First-principles data

Co2Ni2PdAs in Cmcm, #63, double counting: fixed, bands: r2scan, kelvin: 600 by r²SCAN+DMFT at 600 K with a fixed double counting, paramagnetic → paramagnet's gap by DMFT 0.0 eV, paramagnet's largest lasting local moment along one axis by DMFT 0.83 μB, largest instantaneous local moment along one axis by DMFT 1.63 μB
Cr5Sn in P-3m1, double counting: fixed, bands: pbesol, kelvin: 600 by PBEsol+DMFT at 600 K with a fixed double counting, paramagnetic → paramagnet's gap by DMFT 0.0 eV, mass enhancement by DMFT 1.57, electronic heat capacity coefficient γ by DMFT, per formula unit 20.3 mJ/(mol K²), paramagnet's largest lasting local moment along one axis by DMFT 0.75 μB, largest instantaneous local moment along one axis by DMFT 2.15 μB
Nb12Mn12Ge3Si5B4 in P-6, #174, double counting: fixed, bands: pbesol, kelvin: 600 by PBEsol+DMFT at 600 K with a fixed double counting, paramagnetic → paramagnet's gap by DMFT 0.0 eV, mass enhancement by DMFT 2.17, electronic heat capacity coefficient γ by DMFT, per formula unit 113.3 mJ/(mol K²), paramagnet's largest lasting local moment along one axis by DMFT 1.02 μB, largest instantaneous local moment along one axis by DMFT 2.29 μB
Ca6Ti5VN12 in Pmm2, #25, double counting: following, bands: pbesol, kelvin: 600 by PBEsol+DMFT at 600 K, paramagnetic → paramagnet's gap by DMFT 0.0 eV, mass enhancement by DMFT 1.56, electronic heat capacity coefficient γ by DMFT, per formula unit 9.1 mJ/(mol K²), paramagnet's largest lasting local moment along one axis by DMFT 0.46 μB, largest instantaneous local moment along one axis by DMFT 1.65 μB